Formula & Space group & System & Functional & Remark & Result \\
\hline
monoclinic Zn₄(P₂S₆)₃ & C2/m, no. 12 & - & r²SCAN+rVV10 & - & principal component of the electric field gradient at the zinc site 3.14 ×10²¹ V/m²; electric field gradient asymmetry η at the zinc nucleus 0.34; absolute value of the nuclear quadrupole coupling constant of zinc 9.27 MHz; highest nuclear quadrupole resonance frequency of zinc 2.72 MHz \\
ScAlN2 & P4mm & Zr substituting for Sc (site 1 of 3), 1 in 12 & r²SCAN & - & substitution energy 0.86 eV \\
rhombohedral Cu₃Ni(OH)₆Cl₂ & R3̄m, no. 166 & - & r²SCAN+U & - & E_form -1.04 eV per atom \\
SiAs4Se8 & F-43m & Al on Si's site, in the growth that favours it most & r²SCAN+rVV10 with HSE06 band edges & - & ΔE_f(q = 0) with the Fermi energy at the VBM 0.42 eV; ΔE_f(q = -1) with the Fermi energy at the VBM 0.43 eV \\
Pb2Cu(OH)2Cl3 & I41/acd & - & r²SCAN+rVV10 & - & energy above the ground-state hull 13 meV atom⁻¹; cohesive energy (E_coh) 3.66 eV per atom; crystallographic density D_x 5.78 g/cm3; DFT+SOC formation energy -1.137 eV per atom \\
monoclinic SrCa₅O₆ & C2/m, no. 12 & Fe_Ca, site 4h at 0 0.17 0.5 & r²SCAN with HSE06 band edges & - & zero-phonon energy for hole capture at a centre of charge 0 2.67 eV; reorganization energy for hole capture by the q = 0 defect 1.10 eV; mean phonon energy ħω for hole capture at q = 0 47 meV; lower-bound estimate of the Huang–Rhys parameter S for hole trapping in charge state 0 23.4; luminescence peak if a centre of charge 0 captures a hole radiatively 1.57 eV \\
hexagonal TbPt₂Sn & P6₃/mmc, no. 194 & - & r²SCAN & - & Fermi-level density of states 0.45 per eV per atom \\
hexagonal CsGaGeO₄ & P6₃, no. 173 & - & r²SCAN & - & energy above the ground-state hull 16 meV atom⁻¹; cohesive energy (E_coh) 4.68 eV per atom; crystallographic density D_x 4.60 g/cm3 \\
amorphous SnZnWOx (Sn:Zn:W = 48:34:18) & - & - & r²SCAN+rVV10 & a learned potential made the glass & mass density ρ_m 6.41 g/cm3 \\
tetragonal W₂Ru₃Ga & P4/mmm, no. 123 & - & r²SCAN & - & average QTAIM atomic volume of W 14.0 Å3; average QTAIM atomic volume of Ru 15.6 Å3; average QTAIM atomic volume of Ga 10.9 Å3 \\
monoclinic Ni₂Pt & C2/m, no. 12 & - & r²SCAN & - & Ni 3d orbital occupancy per atom 8.8; Ni 3d-band center vs. E_F (occupied states) -2.19 eV; Pt 5d orbital occupancy per atom 9.0; Pt 5d-band center vs. E_F (occupied states) -3.94 eV \\
Sn2PbSi & I-42d & - & r²SCAN & - & DOS near E_F (about ±0.4 eV) 0.082 states/eV per atom \\